Task: estimate the MACE-MPA-0 (machine-learned potential) result for Cu2CoBr4 [I-42m].
Answer: conventional cell volume (Z = 2) 368.9 Å³

Task: estimate the SevenNet-0 (machine-learned potential) result for KAgPbF6 [P312].
Answer: unit-cell volume 175.9 Å³, number of atoms in the cell 9 and volume per atom 19.55 Å³

Task: estimate the r²SCAN result for TaTi2AlB8 [P6/mmm].
Answer: cell volume V 104.1 Å³ and number of atoms in the cell 12

Q: What does GGA-PBEsol give for Nb2W2C3 [R3m]?
A: The cell volume (hexagonal axes) is 243.7 Å³ and the number of formula units Z is 3.